First-principles data

r2SCAN shifted to the HSE06 gap run on Na4SrF6 (space group R-3c) finished: refractive index at long wavelengths = 1.31, electronic permittivity = 1.71, refractive index at 589 nm = 1.31, birefringence at long wavelengths = 0.015, birefringence at 589 nm = 0.016, Abbe number = 79
DFT (r2SCAN) run on VNi2Ir8 (space group C2/m) finished: quadrupole coupling size (Ni) = 5.62 MHz, highest NQR line (Ni) = 3.14 MHz
DFT (r2SCAN) run on CaMg5Pt6 (space group Cmmm), (010) surface, 19.1 Å film finished: work function = 4.04 eV
DFT (r2SCAN) run on Ho2Fe17C3 (space group R-3m) finished: resistivity times mean free path along worst axis = 25.6 ×10⁻¹⁶ Ω m², spin polarisation of current = 52 %
hybrid DFT (HSE06) run on LiSr2C3H (space group P4/mbm) finished: calculated band gap = 1.95 eV
DFT (r2SCAN) run on PdCu3Au (space group C2/c) finished: elastic constant (C46) = -16.9 GPa
r2SCAN+rVV10 run on TaMoN (001) [P4/nmm]/PtAl (100) [P2_13] junction finished: work of separation = 1.75 J/m², shortest distance across = 2.10 Å, contact potential = -1.84 eV
r2SCAN+rVV10 with HSE06 band edges run on Ia-3 Dy2O3(110) on Fm-3m Cs2PbCl6(110) (remark: 4f levels left out) finished: valence offset (film less substrate) = 1.43 eV, conduction offset (film less substrate) = 4.50 eV
DFT (r2SCAN) run on Mg3PdPt2 (space group Cmmm) finished: field gradient Vzz (Pd) = 7.23 ×10²¹ V/m², field gradient's asymmetry (Pd) = 0.01, quadrupole coupling size (Pd) = 115 MHz, highest NQR line (Pd) = 34.6 MHz
r2SCAN+rVV10 run on CsPbVSe4 (space group P212121) finished: density = 5.34 g/cm³, energy above competing phases = 23 meV/atom, cohesive energy = 3.71 eV/atom
hybrid DFT (HSE06) run on ZrSiTe4 (space group Cmc2_1) finished: calculated least direct gap = 0.89 eV, calculated band gap with spin-orbit coupling = 0.73 eV, calculated least direct gap with spin-orbit coupling = 0.80 eV
r2SCAN and r2SCAN+rVV10 run on Ba2TiSe4 (space group P2_1/m) finished: electronic permittivity = 5.59, ionic permittivity = 6.79, refractive index = 2.37, birefringence = 0.096, reflectance below the gap = 0.165, electronic polarisability = 31.3 Å³ per formula unit
DFT (r2SCAN) run on CuSi (space group Pnma) finished: states at the Fermi level per eV per atom of its element (Cu 3d) = 0.053, states at the Fermi level per eV per atom of its element (Si 3p) = 0.13
hybrid DFT (HSE06) run on Sr2CoInO5 (space group Cmc2_1) finished: calculated band gap = 3.29 eV
DFT (r2SCAN) run on Zr6NiAl2 (space group P-62m) finished: elastic constant (C11) = 192 GPa, elastic constant (C12) = 77.3 GPa, elastic constant (C13) = 66.2 GPa, elastic constant (C33) = 181 GPa, elastic constant (C44) = 52.3 GPa
DFT (r2SCAN) run on LaCuZn2Al (space group Imm2) finished: wavelength (dip in reflectance) = 640 nm, reflectance (dip in reflectance) = 51 %
DFT (r2SCAN) run on TiCoB3 (space group Cmcm) finished: bulk modulus = 280 GPa
DFT (PBEsol) run on ScTiCu (space group P-62m) finished: density of states within about 0.2 eV of the Fermi level = 1.400 states/eV per atom, spin polarisation near the Fermi level = 15.39 %, largest spin moment on one atom = 0.248 μB
DFT (r2SCAN) run on AuGaO2 (space group P6_3/mmc) finished: formation energy = -1.33 eV per atom
DFT (r2SCAN) run on TaCrB2 (space group Amm2) finished: unscreened plasma energy of free electrons = 4.93 eV, least unscreened plasma energy over polarisations = 4.33 eV, lowest plasmon = 23.65 eV, sunlight absorbed by an opaque piece = 44 %, daylight through a 10 nm film = 24 %, width of hyperbolic range = 0.00 eV
hybrid DFT (HSE06) run on SrZn2O3 (space group Immm) finished: calculated least direct gap = 3.63 eV, calculated band gap with spin-orbit coupling = 2.97 eV
DFT (r2SCAN) run on Sr3Mg2In (space group P-3m1) (remark: metallic, and in good metals electrons carry most of the heat) finished: bulk over shear modulus = 1.66, longitudinal sound speed = 3.60 km/s, transverse sound speed = 2.08 km/s, mean sound speed = 2.31 km/s, Debye temperature = 210 K, minimum lattice thermal conductivity = 0.40 W/(m K)
DFT (r2SCAN) run on Ca5Au2N4 (space group P4/ncc) finished: mean Bader basin volume (Ca) = 14.1 Å³, mean Bader basin volume (Au) = 31.6 Å³, mean Bader basin volume (N) = 18.2 Å³
DFT (r2SCAN) run on Mg3Ag2Zn2P4 (space group P-3m1) finished: calculated band gap = 0.00 eV